Task: estimate the r2SCAN+rVV10 result for C8H6Cl2HgN4 (P2/c).
Answer: energy above hull 270 meV/atom, cohesive energy 4.75 eV/atom, density 2.93 g/cm³ and formation energy with spin-orbit coupling -0.072 eV/atom

Task: estimate the HSE06 result for YZnSn2 (P4/nmm) (-0.5% biaxial strain in the (001) plane) (remark: without LO-TO splitting).
Answer: top optical phonon 185 cm-1

Task: estimate the r²SCAN result for orthorhombic ordered ScTe₀.₂₅Se₀.₇₅ (Pmmm).
Answer: colour CIELAB (L*) 63, colour CIELAB (a*) 21, colour CIELAB (b*) 39 and colour CIELAB (C*) 44

Q: What does r2SCAN shifted to the HSE06 gap with spin–orbit coupling give for GeAtBr (P3m1)?
A: The refractive index at 589 nm (across c) is 3.75 and the refractive index at 589 nm (along c) is 3.09.

Q: What does GGA-PBEsol give for tetragonal Al₅In₂As₇ (I4̄m2) (remark: without LO-TO splitting)?
A: The top optical phonon is 372 cm-1.

Task: estimate the r²SCAN result for Hf3Au4Ge2 (P-62m).
Answer: interband ε2 (3 eV) 22 and interband ε2 (5 eV) 10

Task: estimate the r²SCAN result for tetragonal Al₄Fe₂Sc (I4/mmm).
Answer: nearest neighbours (Fe–Fe) 2.51 Å, nearest neighbours (Al–Al) 2.58 Å and nearest neighbours (Sc–Al) 2.74 Å

Task: estimate the r²SCAN result for orthorhombic FeLu (Cmcm).
Answer: largest atomic moment 2.59 μB, magnetisation 0.00 T, size of the spin polarisation at Fermi level 0.00 % and lead of parallel spins over the best other order -75 meV per magnetic atom

Q: What does r2SCAN+rVV10 give for AgHg2InSe4 (Cm)?
A: The nearest neighbours (In–Se) is 2.55 Å, the nearest neighbours (Ag–Se) is 2.59 Å and the nearest neighbours (Hg–Se) is 2.60 Å.

Task: estimate the r2SCAN+rVV10 result for monoclinic CdHg₂Se₃ (Cc) (remark: 98% if the elements aren't told apart).
Answer: share of the equilibrium shape on its main form of face 32 %

Task: estimate the LDA result for tetragonal ordered NaBr₀.₅Cl₀.₅ (P4/mmm).
Answer: volume 22.5 Å³/atom

Task: estimate the r2SCAN+rVV10 shifted to the HSE06 gap result for monoclinic PuAg₂Br₆ (P2₁/c).
Answer: calculated onset above band gap 0.07 eV, onset of direct absorption at 10 per μm 1.11 eV, direct absorption at 589 nm 5.8 per μm and efficiency of an ideal solar cell 0.5 μm thick by direct absorption 28.9 %